Q: What does DFT (r2SCAN) give for ThOs2Si2 in I4/mmm, tetragonal?
A: The ΔHf is -0.8 eV per atom.

Task: estimate the rev-vdW-DF2 result for BeIBr in Pmc21, orthorhombic.
Answer: ΔHf -0.7 eV per atom

Q: What does r²SCAN+rVV10 give for Cs4CrSiP4 in P2/m, monoclinic?
A: The ΔHf is -0.6 eV per atom.

Task: estimate the DFT (r2SCAN) result for Li2BaCdAs2 in Pmc21, orthorhombic.
Answer: ΔHf -0.9 eV per atom

Task: estimate the hybrid DFT (HSE06) result for HgW2PS3 in P-6m2, hexagonal.
Answer: ΔHf -0.6 eV per atom

Task: estimate the r²SCAN+rVV10 result for AgHgSBr in P2/m.
Answer: ΔHf -0.4 eV per atom

Q: What does MACE-MPA-0 (machine-learned potential) give for WVN2 in P4/mmm, tetragonal?
A: The ΔHf is -0.5 eV per atom.

Q: What does DFT (r2SCAN) give for double perovskite Sr2AlNbO6?
A: The ΔHf is -3.3 eV per atom.

Task: estimate the DFT-PBE result for orthorhombic ErCrO3.
Answer: ΔHf -2.8 eV per atom

Q: What does DFT (r2SCAN) give for Cr6NiPt in Pm-3, cubic?
A: The ΔHf is 0.0 eV per atom.

Q: What does DFT-PBEsol give for ScPdAl5 in P4/mmm, tetragonal?
A: The ΔHf is -0.5 eV per atom.

Task: estimate the DFT (r2SCAN) result for SrRh2P4 in I4/mmm.
Answer: ΔHf -0.8 eV per atom

Q: What does HSEsol give for γ-CuBr in F-43m?
A: The ΔHf is -0.5 eV per atom.
Measurements on CuBr (F-43m) find a formation enthalpy of -105 kJ/mol (zincblende, 298 K).

Q: What does MACE-MPA-0 (machine-learned potential) give for CaPt5 in P6/mmm, hexagonal?
A: The ΔHf is -0.5 eV per atom.

Task: estimate the revPBE result for B2NAs in P-4m2, tetragonal.
Answer: ΔHf 0.2 eV per atom

Task: estimate the rev-vdW-DF2 result for Zr2CBr2 in P-3m1, trigonal.
Answer: ΔHf -1.3 eV per atom

Task: estimate the r²SCAN+rVV10 result for Sr2Pb in Pnma.
Answer: ΔHf -0.7 eV per atom

Task: estimate the DFT (r2SCAN) result for LiPd in I41/amd, tetragonal.
Answer: ΔHf -0.3 eV per atom

Q: What does r²SCAN+D4 give for SbF4 in Cm, monoclinic?
A: The ΔHf is -2.4 eV per atom.

Q: What does DFT (r2SCAN) give for IrCu3H6 in P6322, hexagonal?
A: The ΔHf is 0.1 eV per atom.

Q: What does DFT (r2SCAN) give for YIrGe2Si in I4mm, tetragonal (spin polarization neglected)?
A: The ΔHf is -0.7 eV per atom.

Task: estimate the r²SCAN+D4 result for Y2O2(SO4) in C2/c, monoclinic.
Answer: ΔHf -3.0 eV per atom

Task: estimate the DFT (r2SCAN) result for GeP2 in C2/m, monoclinic.
Answer: ΔHf 0.0 eV per atom

Q: What does hybrid DFT (HSE06) give for BaMg2Si2O7 in C2/c?
A: The ΔHf is -3.0 eV per atom.

Task: estimate the DFT-PBE result for Sc2BC2 in I4/mmm, tetragonal (remark: doubtful: it includes the strain energy of another functional's geometry).
Answer: ΔHf -0.6 eV per atom

Task: estimate the DFT-PBE result for PdPt3 in I4/mmm, tetragonal.
Answer: ΔHf 0.0 eV per atom

Task: estimate the DFT (r2SCAN) result for K2MgPdF6 in Pmma.
Answer: ΔHf -2.8 eV per atom

Q: What does PET-OMAD-S (machine-learned potential) give for CdHgSSe in P3m1, trigonal?
A: The ΔHf is -0.4 eV per atom.

Task: estimate the PBE0 result for LiGeON in Pca21.
Answer: ΔHf -1.2 eV per atom

Task: estimate the DFT (r2SCAN) result for Sc2MnFe3 in P63/mmc, hexagonal.
Answer: ΔHf -0.1 eV per atom

Q: What does DFT (r2SCAN) give for CsLiFe2O4 in Pma2?
A: The ΔHf is -1.8 eV per atom.

Q: What does hybrid DFT (HSE06) give for Sr2Lu2O5 in Cmcm, orthorhombic?
A: The ΔHf is -3.2 eV per atom.